Formula; Symmetry; Theory; Result
hexagonal In3RbSe2; P6/mmm; r2SCAN; "unit cell volume 176.6 Å³; number of atoms in the cell 6"
triclinic Li3BAs2Se8; P1; r2SCAN; "unit cell volume 342.9 Å³; number of formula units Z 1"